Q: What does B3LYP give for SmRh2 (Fd-3m)?
A: The cell volume is 447.1 Å³ and the number of formula units Z is 8.

Task: estimate the r2SCAN result for KRh2P2 (I4/mmm).
Answer: cell volume 200.3 Å³ and number of formula units Z 2

Q: What does HSE06 give for CsLaSTe (R3m)?
A: The cell volume (hexagonal axes, 12 atoms) is 451.8 Å³.

Task: estimate the GFN1-xTB (tight binding) result for Sn3GeSi2 (P3m1).
Answer: cell volume 166.2 Å³ and number of atoms in the cell 6

Q: What does r2SCAN give for PdNiAuIn (P-1)?
A: The cell volume is 62.20 Å³ and the number of atoms in the cell is 4.

Task: estimate the r2SCAN result for YMn2GaC (Cmcm).
Answer: cell volume (Z = 4) 304.8 Å³

Q: What does r2SCAN+U give for CrGeO4 (Cmmm)?
A: The cell volume is 113.8 Å³ and the number of formula units Z is 2.

Q: What does r2SCAN+U give for Lu4CoMnO8 (P2/m)?
A: The cell volume (14 atoms) is 167.6 Å³.

Q: What does HSE06 give for SiO2 (Fd-3m)?
A: The cell volume is 404.9 Å³ and the number of formula units Z is 8.

Q: What does PBEsol give for LaBi3 (I4/mmm)?
A: The cell volume (Z = 2) is 242.4 Å³.

Q: What does PBEsol give for Co3Ni3GeSi5 (Pmm2)?
A: The cell volume is 136.1 Å³ and the number of formula units Z is 1.

Q: What does PET-MAD-S 1.6+D3(BJ) (machine-learned potential) give for two-layer pseudowollastonite (CaSiO3) (C2/c)?
A: The cell volume (Z = 12) is 783.4 Å³.

Q: What does r2SCAN give for Li2Tl2GeS4 (C222)?
A: The cell volume (Z = 2) is 438.5 Å³.

Task: estimate the PET-OMAD-S (machine-learned potential) result for Ba2SrB2O6 (R-3m).
Answer: cell volume (hexagonal axes, 33 atoms) 485.6 Å³

Task: estimate the r2SCANh result for Cu2CdSiSe4 (I-42m).
Answer: cell volume 357.6 Å³, number of atoms in the cell 16 and volume per atom 22.35 Å³

Task: estimate the r2SCAN result for NbVC2 (R-3m).
Answer: cell volume (hexagonal axes, Z = 3) 121.6 Å³

Task: estimate the r2SCAN result for Sc5Ti3N8 (R-3m).
Answer: cell volume (hexagonal axes, 48 atoms) 505.9 Å³

Q: What does PBEsol give for BiTlTe2 (I4/mcm)?
A: The cell volume (Z = 4) is 530.7 Å³.

Task: estimate the r2SCAN result for wurtzite ZnS (P63mc).
Answer: cell volume (Z = 2) 78.27 Å³ and volume per atom 19.57 Å³

Q: What does r2SCAN give for Sr2Mn3As2O2 (I4/mmm)?
A: The cell volume (18 atoms) is 318.2 Å³.

Task: estimate the LDA result for chalcopyrite CuGaSe2 (I-42d).
Answer: cell volume 343.4 Å³ and number of atoms in the cell 16

Task: estimate the r2SCAN result for Ti2PdAg (Fm-3m).
Answer: cell volume 266.6 Å³ and number of formula units Z 4

Q: What does MS0 give for Mg3Cd3S4Te2 (P3m1)?
A: The cell volume is 330.6 Å³ and the number of formula units Z is 1.

Task: estimate the r2SCAN result for V2O5 (P4/n).
Answer: cell volume (Z = 2) 177.0 Å³

Q: What does PBEsol give for Mg3ZnSi2O8 (P-3m1)?
A: The cell volume is 146.4 Å³, the number of formula units Z is 1 and the volume per atom is 10.45 Å³.

Task: estimate the r2SCAN+rVV10 result for Ba4GaSb3O12 (I41/amd).
Answer: cell volume (Z = 4) 1127 Å³

Task: estimate the r2SCAN result for zinc-blende CdSe (F-43m).
Answer: cell volume (Z = 4) 230.5 Å³

Task: estimate the r2SCAN result for Mo5Ni2 (C2/m).
Answer: cell volume (14 atoms) 200.3 Å³

Q: What does EAM (force field) give for Al (P6/mmm)?
A: The cell volume is 52.18 Å³ and the number of atoms in the cell is 3.

Task: estimate the LDA result for MgZnSi2O6 (R3).
Answer: cell volume (hexagonal axes, 30 atoms) 260.2 Å³

Q: What does PET-OMat-S (machine-learned potential) give for BaGa2B2 (I4/mmm)?
A: The cell volume is 175.7 Å³ and the number of atoms in the cell is 10.

Task: estimate the HSE06 result for VFe2Al (P4/mmm).
Answer: cell volume (Z = 1) 45.06 Å³